| compound | symmetry | system | method | remark | result |
|---|---|---|---|---|---|
| coesite (O2Si) | C2/c | biaxially strained by +0.8% in the (010) plane | N12 | - | hole mass (harmonic mean over directions) 5.160 m_e |
| Sr2ZrN2 | P-3m1 | - | vdW-DF-cx | - | barrier to sliding 0.15 meV/Å²; barrier to sliding, at the harder gap if there are two 0.15 meV/Å² |
| MgScCo3Ni | R3m | - | PBEsol+DMFT | - | largest lasting moment of a d shell in the paramagnet 0.564 μB; largest instantaneous moment of a d shell 1.505 μB; mass enhancement of the quasiparticles 1.981 |
| Nb8V | I4/mmm | - | SevenNet-0 (machine-learned potential) | - | volume 17.9 Å³/atom |
| FeMgPdPt | Pmmm | 1/1 superlattice | PET-OMat-S (machine-learned potential) | - | bulk modulus 140 GPa |
| CaSn7 | Fm-3m | - | r2SCAN meta-GGA | - | shear modulus 16.9 GPa; Young's modulus 45.6 GPa; Poisson ratio 0.35; density 6.69 g/cm³; hydrostatic bulk modulus 50.1 GPa; universal anisotropy index 0.65 |
| La5Mg2Sn | I4/mmm | - | r2SCAN meta-GGA | - | states at the Fermi level per eV per atom of its element (La 5d) 1.22; states at the Fermi level per eV per atom of its element (La 4f) 0.12; states at the Fermi level per eV per atom of its element (Sn 5s) 0.009; states at the Fermi level per eV per atom of its element (Sn 5p) 0.33 |
| Na2ZnB6O11 | C2/c | at 300 K | r2SCAN meta-GGA | - | lattice thermal conductivity within one 100 nm grain (b) 1.1 W/(m K); lattice thermal conductivity within one 100 nm grain (c) 1.2 W/(m K) |
| AsSbSe2Te | Cm | - | rVV10 | doubtful | mean electron mass 0.12 m_e |
| CMoNZr | P31m | - | PET-OMAD-S (machine-learned potential) | - | lowest optical phonon at the zone centre (negative if imaginary) 192.2 cm⁻¹ |
| GaPd4Sc3 | P4/mmm | - | r2SCAN meta-GGA | metallic, and in good metals electrons carry most of the heat | bulk over shear modulus 4.17; longitudinal sound speed 4.67 km/s; transverse sound speed 1.99 km/s; mean sound speed 2.25 km/s; Debye temperature 261 K; minimum lattice thermal conductivity 0.73 W/(m K) |
| Au2Ga3Zn | P4_2/mcm | - | optB88-vdW | doubtful: it includes the strain energy of another functional's geometry | energy of formation -0.12 eV/atom |
| BCs2GaSe4 | C2 | - | r2SCAN+rVV10 | - | electron density of states mass 1.7 m_e; effective density of conduction states at 300 K 5.6e+19 per cm³; distance to the next conduction band 0.67 eV; hole mass 1.9 m_e; hole density of states mass 3.4 m_e; effective density of valence states at 300 K 1.6e+20 per cm³ |
| β-O2Sb | C2/c | C_O, Wyck. 8f, x/a = 0.19, y/b = 0.45, z/c = 0.68 | r2SCAN with HSE06 band edges | - | unpaired electrons (charge +4) 0.00; unpaired electrons (charge +3) 1; unpaired electrons (charge +2) 0.00; unpaired electrons (charge 0) 2; unpaired electrons (charge -1) 1; unpaired electrons (charge -2) 0.00 |
| Cr5FeMo4 | P4/mmm | - | r2SCAN meta-GGA | doubtful | energy of formation 0.26 eV/atom |
| Cd2CuISe2 | P3m1 | - | r2SCAN meta-GGA | - | energy of formation -0.56 eV/atom |
| GaNF | C2/m | - | HSE06+BSE | - | binding energy of the lowest direct exciton 0.988 eV; energy of the lowest bright exciton 3.166 eV; refractive index at 589 nm with excitons 2.237 |
| CoHf | Cmcm | - | r2SCAN meta-GGA | - | sizes of spin moments (with spin-orbit coupling, Hf) 0.13 μB |
| C8H9BrO2 | Pnma | - | r2SCAN+rVV10 | - | mean Bader basin volume (C) 9.6 Å³; mean Bader basin volume (H) 6.2 Å³; mean Bader basin volume (O) 14.6 Å³; mean Bader basin volume (Br) 33.6 Å³ |
| BaIn2Ir4Sn4 | I-42m | - | r2SCAN meta-GGA | - | energy above hull 0.0 meV/atom; cohesive energy 4.87 eV/atom; density 10.93 g/cm³; formation energy with spin-orbit coupling -0.448 eV/atom |
| InPt4Zn3 | I4/mmm | - | r2SCAN meta-GGA | - | states at the Fermi level per eV per atom of its element (Pt 5d) 0.14; states at the Fermi level per eV per atom of its element (Zn 3d) 0.008; states at the Fermi level per eV per atom of its element (In 5s) 0.060; states at the Fermi level per eV per atom of its element (In 5p) 0.27 |
| Gd2OSe2 | Pnma | 300 K | r2SCAN meta-GGA | - | cubic forces at classical thermal displacements percent of harmonic 16; four phonon percent of heat carrying phonons scattering 5; tunnelling percent of conductivity 5 |
| Pm-3m CuAu3(111) on Fm-3m CoSi2(111) | - | - | r2SCAN+rVV10 | - | work of separation 2.61 J/m²; shortest distance across 2.30 Å; contact potential -0.0984 eV |
| CrNaO6Si2 | C2/c | - | r2SCANh | - | isotropic shear modulus 82.7 GPa; isotropic Young's modulus 206 GPa; isotropic Poisson's ratio 0.248; elastic constant C11 237 GPa; elastic constant C12 95.6 GPa; elastic constant C13 61.7 GPa |
| CrFeTa2 | Fm-3m | - | r2SCAN+SOC | - | density of states within about 0.2 eV of the Fermi level 0.268 states/eV per atom |
| trirutile O6Ta2Zn | - | Co_Zn | r2SCAN with HSE06 band edges | further charges may be stable | transition level above valence band (0/-1) 3.79 eV; transition level below conduction band (0/-1) 0.67 eV |
| Ba3GdInS6 | R-3c | at 300 K | r2SCAN+rVV10 | - | cubic forces at classical thermal displacements percent of harmonic 18; four phonon percent of heat carrying phonons scattering 4; tunnelling percent of conductivity 11 |
| Li2Se4TlV | I-42m | - | r2SCAN+rVV10 | - | energy above hull 62 meV/atom; cohesive energy 3.56 eV/atom; density 4.88 g/cm³; formation energy with spin-orbit coupling -0.879 eV/atom |
| AgAlScSn | Pmmm | - | r2SCAN meta-GGA | - | volume 19.4 Å³/atom |
| SrMgAu | P-62m | - | r2SCAN meta-GGA | - | plasma frequency 3.68 eV; rms Fermi velocity 4.76 ×10⁵ m/s; resistivity times mean free path 18.9 ×10⁻¹⁶ Ω m²; lowest plasma frequency 3.25 eV; highest plasma frequency 4.40 eV; resistivity times mean free path along best axis 15.2 ×10⁻¹⁶ Ω m² |
| O6SnTi2 | P-31m | Fe_Sn | r2SCAN with HSE06 band edges | further charges may be stable | zero phonon line (electron capture at charge +4) 2.52 eV; relaxation energy (electron capture at charge +4) 0.71 eV; mean phonon energy (electron capture at charge +4) 43 meV; lower bound on the Huang Rhys factor (electron capture at charge +4) 16.4; classical barrier to nonradiative capture (electron capture at charge +4) 1.16 eV; emission peak if radiative (electron capture at charge +4) 1.81 eV |
| Pd4Sn6Y | I-42m | - | r2SCAN meta-GGA | - | field gradient Vzz (Y) 3.23 ×10²¹ V/m²; field gradient's asymmetry (Y) 0.01; field gradient Vzz (Pd) 1.36 ×10²¹ V/m²; field gradient's asymmetry (Pd) 0.28; quadrupole coupling size (Pd) 21.8 MHz; highest NQR line (Pd) 6.43 MHz |